We ran PET-MAD-S 1.6 (machine-learned potential) on KBrF4 (space group I4/mcm) and found that its unit-cell volume is 419.3 Å³ and its number of atoms in the cell is 24.
When Co1 Rh5 Ta2 (space group Pbam) is calculated with r2SCAN, the unit-cell volume is 226.4 Å³ and the number of formula units Z is 2.
We ran r2SCAN+rVV10 on Ge1 Ni1 (space group P4/nmm) and found that its unit-cell volume is 51.30 Å³, its number of atoms in the cell is 4 and its volume per atom is 12.82 Å³.
We ran PET-OMat-S (machine-learned potential) on Ge1 N2 P1 V4 (space group P-6m2) and found that its unit-cell volume is 91.47 Å³ and its number of atoms in the cell is 8.
When Ru2 Zn1 Zr1 (space group P4/mmm) is calculated with HSE06, the unit-cell volume is 60.44 Å³ and the number of atoms in the cell is 4.
When Cs1 Mg1 O4 Sn1 Tl1 (space group R3c) is calculated with r2SCAN, the unit-cell volume (hexagonal axes) is 910.6 Å³, the number of atoms in the cell is 48 and the volume per atom is 18.97 Å³.
When Ag (space group Fm-3m) is calculated with SCC-DFTB (tight binding), the unit-cell volume (4 atoms) is 77.06 Å³.
We ran MACE-MPA-0 (machine-learned potential) on Ti3NbAl8 (space group Cm) and found that its unit-cell volume (Z = 2) is 380.2 Å³.
We ran r2SCAN on Ge3 Ti6 Zn1 (space group Cmcm) and found that its unit-cell volume is 644.4 Å³ and its number of formula units Z is 4.
When Mg4 Pb6 S5 Se4 Te1 (space group Pm) is calculated with PET-MAD-S 1.6 (machine-learned potential), the unit-cell volume is 503.3 Å³ and the number of formula units Z is 1.
When Mg1 Se1 (space group P6_3/mmc) is calculated with rev-vdW-DF2, the unit-cell volume (4 atoms) is 99.28 Å³ and the volume per atom is 24.82 Å³.
We ran r2SCAN+rVV10 on RuTeS (space group P213) and found that its unit-cell volume (12 atoms) is 219.8 Å³ and its volume per atom is 18.32 Å³.